TPSS gives Cl2FrK (space group R-3m) a conventional cell volume (hexagonal axes, 12 atoms) of 478.8 Å³.
HSE06 hybrid DFT predicts that Cu2LiNaTe2 (space group P21/m) has a conventional cell volume of 248.8 Å³ and a number of formula units Z of 2.
r2SCAN+U gives CuF6HgRb2 (space group I4/mmm) a cell volume V (Z = 2) of 326.2 Å³.
DFT (PBEsol) predicts that FrNa2P (space group Pmmn) has a unit cell volume (Z = 2) of 253.3 Å³ and a volume per atom of 31.66 Å³.
MS-PBEl gives Hf4N (space group Pm-3m) a cell volume V of 89.59 Å³ and a number of atoms in the cell of 5.
MACE-MPA-0 (machine-learned potential) predicts that orthorhombic IrSi has a unit cell volume (8 atoms) of 115.2 Å³.
DFT (PBEsol) predicts that Chevrel-phase Mo6NaSe8 has a cell volume (hexagonal axes) of 910.4 Å³, a number of formula units Z of 3 and a volume per atom of 20.23 Å³.
r2SCAN+D4 gives BiFO (space group R-3m) a volume of the conventional unit cell (hexagonal axes) of 275.6 Å³ and a number of atoms in the cell of 18.
HSE06 hybrid DFT gives Ge2MgO6Zn (space group R3) a unit cell volume (hexagonal axes, 30 atoms) of 293.4 Å³ and a volume per atom of 9.780 Å³.
MACE-MPA-0+D3(BJ) (machine-learned potential) predicts that AuK4RbSb2 (space group R-3m) has a conventional cell volume (hexagonal axes) of 853.3 Å³ and a number of atoms in the cell of 24.
r2SCAN meta-GGA predicts that BLi5O4 (space group Pbca) has a unit-cell volume of 632.0 Å³, a number of formula units Z of 8 and a volume per atom of 7.900 Å³.
r2SCAN meta-GGA predicts that InGaAl2Sb4 (space group R3m) has a cell volume V (hexagonal axes, 24 atoms) of 737.9 Å³.